Compound	Space group	Theory	Remark	Result
HfCuKTe3	Cmcm, No. 63	DFT (PBE)	-	total magnetic moment 0.00 μB per formula unit
VHfN2	P4/mmm, No. 123	DFT-LDA	not the ground state	magnetic moment 0.34 μB per formula unit
VTi2O5	P2_1/m, No. 11	r²SCAN+U	the magnetic order is undecided	net moment 0.00 μB/formula unit
C3SeBr	C2/c	PBE+D3	-	total magnetic moment per formula unit 0.00 μB